First-principles data

KPuP2S7 in P21/c, no. 14 / r2SCAN / modulus of rigidity (G) 11.7 GPa / Young modulus 30.1 GPa / Poisson coefficient 0.28 / density 3.45 g cm⁻³ / bulk modulus B 22.3 GPa / A_U 1.0
Y4Zr3O12 in P-1, Co on Zr's site, site 1a at 0 0 0, in the growth that favours it most / r2SCAN with HSE06 band edges / formation energy for E_F in the middle of the band gap 0.89 eV
NaCuZr2F11 in P-1, no. 2 / r2SCAN / pressure dependence ∂ν_i/∂P of the highest-frequency vibration 4.9 cm-1/GPa / mode Grüneisen parameter of the highest-frequency phonon 0.27 / elastic bulk modulus 35 GPa
Sb2Te3 monolayer in contact with 1T-TaSe2 / r2SCAN+rVV10 / rigid work of separation 0.293 J/m^2 / height of the monolayer above the substrate surface 3.38 Å / WF of the contact 4.85 eV